Simulation summary

W2Mo2ReC5 (space group P-6m2)
functional: DFT (PBE)
volume: 10.4 Å3/atom

Zr2RuPtBi2 (space group I-42d)
functional: DFT (r2SCAN)
volume: 22.4 Å3/atom

Mg4Rh7P6 (space group Im-3m)
functional: DFT (PBEsol)
average linear CTE at 300 K from full quasi-harmonic PBEsol calculations: 10.6 ppm/K
degree of compensation of positive thermal expansion by NTE modes at T = 300 K, calculated with PBEsol: 0.0 %

Mn5FeAl2 (space group P-4m2)
functional: r²SCAN+rVV10
magnetisation μ₀M with spins free to rotate: 0.43 T
stabilization energy of the lowest collinear or noncollinear state relative to the ferromagnet: 150 meV per magnetic atom